DFT results

## CaFeSn(PO4)3 (R3c)
r²SCAN+U results
mean phonon frequency (Ca): 191 cm-1
mean phonon frequency (Fe): 254 cm-1
mean phonon frequency (Sn): 217 cm-1
mean phonon frequency (P): 653 cm-1
mean phonon frequency (O): 506 cm-1

## Si0.5625Ge0.34375Sn0.09375–Ge heterointerface on a (001) Ge substrate
HSE06 + spin-orbit coupling results
electron barrier from the first layer into the second: 0.264 eV
hole barrier from the first layer into the second: -0.307 eV
theoretical first layer's gap: 0.759 eV
theoretical second layer's gap: 0.716 eV